Computed values

We ran HSE06 on La2YCo9 (R-3m) and found that its calculated electronic band gap is 0.00 eV.

We ran HSE06 on an Ag interstitial defect (Ag(i)) in melt-quenched amorphous O66.67Sn33.33 (mean over sites) (remark: this method failed its lab check; a learned potential made the glass) and found that its (2+/1+) CTL above the VBM is 1.12 eV and its (2+/1+) CTL below the CBM is 1.19 eV.

We ran HSE06 on CrSnF4 (No. 15) and found that its calculated electronic band gap is 2.98 eV.

When the C(111) [Fd-3m]/BN(0001) [P6_3/mmc] interface is calculated with r2SCAN+rVV10, the minimum distance across the interface d_min is 1.92 Å.

When electrons as charge carriers in Ca2Ga2GeO7 (No. 4) is calculated with HSE06 + spin-orbit coupling, the 600 K Seebeck coefficient when doped to 1e+18 carriers per cubic centimeter is -467 μV K⁻¹, the 600 K Seebeck coefficient when doped to 1e+19 carriers per cubic centimeter is -272 μV K⁻¹ and the 600 K Seebeck coefficient when doped to 1e+20 carriers per cubic centimeter is -106 μV K⁻¹.

We ran r2SCAN on Li2MnSbSe4 (No. 10) and found that its EF-referenced center of mass of the occupied Se 4p partial DOS is -2.73 eV.

When Rb2KMg2Cl7 (I4/mmm) is calculated with r2SCAN+rVV10, the energy above hull (E_hull) is 10 meV atom⁻¹, the atomization energy per atom is 3.58 eV atom⁻¹ and the mass density is 2.66 g/cm3.

When a (01-111)-oriented rhombohedral As2Te3 surface (terminated by Te over As, from the bulk band edges) is calculated with r2SCAN+rVV10, the CBM depth below vacuum is 4.51 eV.